First-principles data

[r2SCAN] Ca3Ag2Ge2 [Pbcm]: energy above the convex hull = 26 meV atom⁻¹, cohesion energy = 3.35 eV/atom, density of states at the Fermi level = 0.15 per eV per atom, γ_bare = 2.52 mJ/(mol K²), mass per unit volume = 4.86 g/cc
[r2SCAN, quasi-harmonic to first order, at constant pressure, with the electrons' part, if any] chalcopyrite magnesium silicon arsenide (MgSiAs2) [I-42d]: C_P (r²SCAN, T = 300 K) = 88.8 J/(mol K)